Within r²SCAN+U, O3-KCrO2 is found to have a theoretical density of 4.26 g cm⁻³ and a ΔE vs. competing phases of -66 meV atom⁻¹.
Cu5AuTa2Se8 in P-42m was studied in r²SCAN+rVV10, where its theoretical density equals 6.85 g cm⁻³, its ΔE vs. competing phases equals 14 meV atom⁻¹ and its cohesive energy (E_coh) equals 4.45 eV atom⁻¹.